DFT results

Formula & Space group & Case & Functional & Result \\
\hline
SrCa2V2O8 & R-3 & (0001)-oriented surface, Ca termination above 3 O, from the bulk band edges & DFT (r2SCAN) & surface ionization energy 5.31 eV \\
rock-salt strontium sulfide & - & (100)-oriented surface & r2SCAN+rVV10 & surface ionization energy 4.77 eV \\
CsYbI3 & Pnma & (001)-oriented surface, d_slab = 4.2 Å & DFT-PBEsol & surface ionization energy 3.35 eV \\
MgSi16O32 & P2/m & (001)-oriented surface, 2 O termination above Si2O, Si2O and 2 O, from the bulk band edges & hybrid DFT (HSE06) & surface ionization energy 4.62 eV \\
LiMg(NH3)2(BH4)3 & P6_3/m & (10-10)-oriented surface, 2 H termination above H, from the bulk band edges & DFT (r2SCAN) & surface ionization energy 6.40 eV \\
Ca2MgAl2Si3O12 & P-1 & (010) surface, ending in 2 O over MgAlO2, from the bulk band edges & DFT (r2SCAN) & surface ionization energy 7.66 eV \\
WO3 & Pbcn & (110) surface, ending in WO0.5 (out of WO) over 0.5 O (out of WO) and 2 O, from the bulk band edges & hybrid DFT (HSE06) & surface ionization energy 9.37 eV \\
La2SiO4Se & Pbcm & (010)-oriented surface, La termination above 2 O, from the bulk band edges & hybrid DFT (HSE06) & surface ionization energy 4.37 eV \\
Ba2Ag2NiO2Se2 & I4/mmm & (001)-oriented surface, half a layer of Se termination above 2 Ag, from the bulk band edges & hybrid DFT (HSE06) & surface ionization energy 6.43 eV \\
RbInPo & Cmcm & (001) surface, 13.8 Å film & DFT (r2SCAN) & surface ionization energy 3.45 eV \\
BaTe2F10 & C2/c & (100) surface & r2SCAN+rVV10 & surface ionization energy 7.77 eV \\
LaAsTe & Pnma & (101) surface, ending in LaTe over Te, from the bulk band edges & hybrid DFT (HSE06) & surface ionization energy 4.15 eV \\
MoTe2 & - & sheet & r2SCAN+D3(BJ)-ATM & ionization potential 5.03 eV \\
Cu2CdSiTeSe3 & Cm & (110)-oriented surface, half a layer of Te termination above Cu, from the bulk band edges & hybrid DFT (HSE06) & surface ionization energy 5.98 eV \\
KAgF6 & R-3m & (11-20)-oriented surface, d_slab = 3.8 Å & HSEsol & surface ionization energy 11.24 eV \\
CuAu-I-type GaSb0.5As0.5 & - & (001)-oriented surface, half a layer of Ga termination above As, from the bulk band edges & hybrid DFT (HSE06) & surface ionization energy 4.75 eV \\